Q: What does r2SCAN+SOC give for barium lanthanum copper selenide (BaLaCuSe₃) in #63?
A: The undoped conductivity over relaxation time (a, 900 K) is 0.0018 ×10¹⁸ per Ω m s, the undoped conductivity over relaxation time (b, 900 K) is 0.00094 ×10¹⁸ per Ω m s and the undoped conductivity over relaxation time (c, 900 K) is 0.00076 ×10¹⁸ per Ω m s.

Q: What does optB88-vdW give for Hf4Au4InGa3 in P-43m?
A: The calculated smallest direct gap is 0.550 eV.